First-principles data

According to r²SCAN, BIn<sub>2</sub>Pd<sub>6</sub> in Fm-3m, no. 225 has a compression modulus of 162 GPa.